- ZnGa4 (space group P4/mmm, no. 123): r2SCAN meta-GGA elastic modulus c11 72.0 GPa, elastic modulus c12 47.7 GPa, elastic modulus c13 48.4 GPa, elastic modulus c33 124 GPa, elastic modulus c44 0.5 GPa, elastic modulus c66 22.6 GPa
- CaP2S6 (space group C2/c, no. 15): r2SCAN meta-GGA elastic modulus c46 1.0 GPa
- Pd5CuAl2 (space group Pbam, no. 55): r2SCAN meta-GGA elastic modulus c11 296 GPa, elastic modulus c12 99.2 GPa, elastic modulus c13 137 GPa, elastic modulus c22 267 GPa, elastic modulus c23 164 GPa, elastic modulus c33 243 GPa
- Nb4P2S21 (space group C2, no. 5): r2SCAN+rVV10 elastic modulus c46 -1.4 GPa
- C8H14O4 (space group P1, no. 1): r2SCAN+rVV10 elastic modulus c11 22.1 GPa, elastic modulus c12 10.0 GPa, elastic modulus c13 9.4 GPa, elastic modulus c22 18.5 GPa, elastic modulus c23 19.9 GPa, elastic modulus c33 39.6 GPa
- LaInGeS4 (space group P21, no. 4): r2SCAN+rVV10 elastic modulus c44 10.6 GPa, elastic modulus c55 16.7 GPa, elastic modulus c66 13.7 GPa, elastic modulus c15 -11.7 GPa, elastic modulus c25 0.4 GPa, elastic modulus c35 3.2 GPa
- Ca8AgIn2 (space group C2/m, no. 12): r2SCAN meta-GGA elastic modulus c44 24.2 GPa, elastic modulus c55 10.1 GPa, elastic modulus c66 20.6 GPa, elastic modulus c15 -3.6 GPa, elastic modulus c25 1.4 GPa, elastic modulus c35 -1.1 GPa
- BaGeO3 (space group P-1): r2SCAN meta-GGA elastic modulus c45 -2.3 GPa, elastic modulus c46 -2.6 GPa, elastic modulus c56 -8.1 GPa
- C7H12Li2O11S (space group P-1, no. 2): r2SCAN+rVV10 elastic modulus c11 34.8 GPa, elastic modulus c12 21.6 GPa, elastic modulus c13 13.6 GPa, elastic modulus c22 53.3 GPa, elastic modulus c23 11.2 GPa, elastic modulus c33 94.4 GPa
- C8H8HoNO9 (space group P-1, no. 2): r2SCAN+rVV10 elastic modulus c44 23.9 GPa, elastic modulus c55 21.4 GPa, elastic modulus c66 21.2 GPa, elastic modulus c14 -0.4 GPa, elastic modulus c15 12.5 GPa, elastic modulus c16 20.2 GPa
- Sr2InNbO6 (space group P21/c): r2SCAN meta-GGA elastic modulus c11 256 GPa, elastic modulus c12 115 GPa, elastic modulus c13 112 GPa, elastic modulus c22 252 GPa, elastic modulus c23 100 GPa, elastic modulus c33 265 GPa
- BaLaZn10 (space group Pmmm): r2SCAN meta-GGA elastic modulus c11 137 GPa, elastic modulus c12 41.4 GPa, elastic modulus c13 43.2 GPa, elastic modulus c22 95.5 GPa, elastic modulus c23 54.7 GPa, elastic modulus c33 94.6 GPa
- LuCrO4 (space group I4122, no. 98): r2SCAN+U and HSE06 elastic modulus c11 245 GPa, elastic modulus c12 76.7 GPa, elastic modulus c13 98.2 GPa, elastic modulus c33 327 GPa, elastic modulus c44 54.7 GPa, elastic modulus c66 22.3 GPa
- Ba2Ni9B6 (space group R-3c, no. 167): r2SCAN meta-GGA elastic modulus c11 200 GPa, elastic modulus c12 150 GPa, elastic modulus c13 73.1 GPa, elastic modulus c33 398 GPa, elastic modulus c44 58.4 GPa, elastic modulus c14 4.5 GPa
- Ba5(BO3)3Cl (space group C2221): r2SCAN meta-GGA elastic modulus c44 21.8 GPa, elastic modulus c55 24.6 GPa, elastic modulus c66 18.1 GPa
- Sc4Zr5 (space group I4/mmm): r2SCAN meta-GGA elastic modulus c11 125 GPa, elastic modulus c12 29.5 GPa, elastic modulus c13 57.3 GPa, elastic modulus c33 95.4 GPa, elastic modulus c44 48.5 GPa, elastic modulus c66 16.6 GPa
- HfAu4 (space group Pnma, no. 62): r2SCAN meta-GGA elastic modulus c11 248 GPa, elastic modulus c12 116 GPa, elastic modulus c13 134 GPa, elastic modulus c22 246 GPa, elastic modulus c23 105 GPa, elastic modulus c33 270 GPa
- Mg2NiCuGe2 (space group Ibam, no. 72): r2SCAN meta-GGA elastic modulus c11 130 GPa, elastic modulus c12 65.2 GPa, elastic modulus c13 54.8 GPa, elastic modulus c22 157 GPa, elastic modulus c23 65.2 GPa, elastic modulus c33 131 GPa
- MgAu5Te (space group P4/mmm, no. 123): r2SCAN meta-GGA elastic modulus c11 122 GPa, elastic modulus c12 88.6 GPa, elastic modulus c13 87.5 GPa, elastic modulus c33 145 GPa, elastic modulus c44 18.1 GPa, elastic modulus c66 28.4 GPa
- body-centered tetragonal NbO2 (space group I41/a, no. 88): r2SCAN meta-GGA elastic modulus c16 -0.3 GPa
- Cu2NbV3(PO4)6 (space group P1, no. 1): r2SCAN+U elastic modulus c24 10.8 GPa, elastic modulus c25 -0.5 GPa, elastic modulus c26 3.5 GPa, elastic modulus c34 7.7 GPa, elastic modulus c35 10.9 GPa, elastic modulus c36 3.6 GPa
- Ca2Au2Sb (space group Immm, no. 71): r2SCAN+rVV10 elastic modulus c44 1.6 GPa, elastic modulus c55 31.9 GPa, elastic modulus c66 26.0 GPa
- Sr3SnS4 (space group Pmm2, no. 25): r2SCAN+rVV10 elastic modulus c11 96.4 GPa, elastic modulus c12 18.4 GPa, elastic modulus c13 44.7 GPa, elastic modulus c22 121 GPa, elastic modulus c23 17.7 GPa, elastic modulus c33 87.9 GPa
- MnCo3As4 (space group P2/m): r2SCAN meta-GGA elastic modulus c11 211 GPa, elastic modulus c12 76.4 GPa, elastic modulus c13 72.9 GPa, elastic modulus c22 192 GPa, elastic modulus c23 73.1 GPa, elastic modulus c33 164 GPa
- Hf3CoRh2 (space group P4/mmm, no. 123): r2SCAN meta-GGA elastic modulus c11 225 GPa, elastic modulus c12 164 GPa, elastic modulus c13 132 GPa, elastic modulus c33 280 GPa, elastic modulus c44 64.8 GPa, elastic modulus c66 70.1 GPa
- CaGa3Ge (space group Cm, no. 8): r2SCAN meta-GGA elastic modulus c11 72.4 GPa, elastic modulus c12 40.1 GPa, elastic modulus c13 37.5 GPa, elastic modulus c22 114 GPa, elastic modulus c23 30.4 GPa, elastic modulus c33 122 GPa
- Pd4Ge (space group Cmmm, no. 65): r2SCAN meta-GGA elastic modulus c11 219 GPa, elastic modulus c12 127 GPa, elastic modulus c13 148 GPa, elastic modulus c22 228 GPa, elastic modulus c23 131 GPa, elastic modulus c33 214 GPa
- Rb2USi4O12 (space group P-1, no. 2): r2SCAN meta-GGA elastic modulus c11 77.1 GPa, elastic modulus c12 25.1 GPa, elastic modulus c13 25.4 GPa, elastic modulus c22 44.5 GPa, elastic modulus c23 20.8 GPa, elastic modulus c33 103 GPa
- TaNb2Ge6 (space group C222, no. 21): r2SCAN meta-GGA elastic modulus c11 293 GPa, elastic modulus c12 72.7 GPa, elastic modulus c13 75.7 GPa, elastic modulus c22 291 GPa, elastic modulus c23 75.7 GPa, elastic modulus c33 404 GPa
- RbCu2VS4 (space group Ama2, no. 40): r2SCAN meta-GGA elastic modulus c44 14.3 GPa, elastic modulus c55 11.9 GPa, elastic modulus c66 5.3 GPa
- Hf2AlB6 (space group P6/mmm, no. 191): r2SCAN meta-GGA elastic modulus c11 565 GPa, elastic modulus c12 104 GPa, elastic modulus c13 109 GPa, elastic modulus c33 397 GPa, elastic modulus c44 189 GPa
- YMn2GaC (space group Cmcm, no. 63): r2SCAN meta-GGA elastic modulus c44 61.7 GPa, elastic modulus c55 86.2 GPa, elastic modulus c66 63.6 GPa